Computed values

| crystal | symmetry | theory | unit cell volume (Z = 1) [Å³] |
|---|---|---|---|
| NbMo2Se2Te4 | P3m1 | vdW-DF3-opt1 | 222.0 |